Simulation summary

trigonal YAl3N4 (yttrium aluminum nitride) in P3m1 by DFT-PBEsol => unit cell volume (16 atoms) 193.7 Å³, volume per atom 12.11 Å³
trigonal CdHgZnS3 (cadmium mercury zinc sulfide) in P3m1 by DFT-r2SCAN => unit cell volume 141.4 Å³, number of atoms in the cell 6
tetragonal YMn2PbSi (yttrium manganese lead silicide) in I4mm by MACE-MPA-0 (machine-learned potential) (remark: not the ground state) => unit cell volume (10 atoms) 192.9 Å³
cubic Ba2TiTaO6 (barium titanium tantalum oxide) in Fm-3m by revTPSS => unit cell volume (40 atoms) 534.1 Å³, volume per atom 13.35 Å³
monoclinic intermetallic Pd2Cu3 in C2/m by r2SCAN+rVV10 => unit cell volume 127.8 Å³, number of formula units Z 2
B2 CoFe in Pm-3m by DFT-r2SCAN => unit cell volume 22.85 Å³, number of atoms in the cell 2
tetragonal Mo2Ir2Si3Ge in P4mm by r2SCAN+rVV10 => unit cell volume 109.4 Å³, number of atoms in the cell 8
rhombohedral intermetallic SrCa3Pb6Ga2 in R3m by DFT-HSE06 => unit cell volume (hexagonal axes, 36 atoms) 1087 Å³
monoclinic Nb2ReWSe8 (niobium rhenium tungsten selenide) in Cm by rVV10 => unit cell volume (Z = 2) 521.8 Å³
Sb4Te4SeS in P2/m by r2SCAN+rVV10 => unit cell volume 304.3 Å³, number of atoms in the cell 10
CsKZn2P2 in P-3m1 by DFT-r2SCAN => unit cell volume 157.2 Å³, number of formula units Z 1, volume per atom 26.21 Å³
hexagonal Ir2Ti2SiGe in P-6m2 by DFT-HSE06 => unit cell volume 86.89 Å³, number of atoms in the cell 6
hexagonal AlB2N3 in P-6m2 by rev-vdW-DF2 => unit cell volume 129.8 Å³, number of formula units Z 2, volume per atom 10.81 Å³
CoCu3Al8 in C2 by SevenNet-0 (machine-learned potential) => unit cell volume 350.8 Å³, number of formula units Z 2
Pt2Al3 in P63/mmc by r2SCAN-L => unit cell volume 171.0 Å³, number of atoms in the cell 10
Rb2K2ZnSb2 in R-3m by r2SCAN+rVV10 => unit cell volume (hexagonal axes, Z = 3) 932.6 Å³, volume per atom 44.41 Å³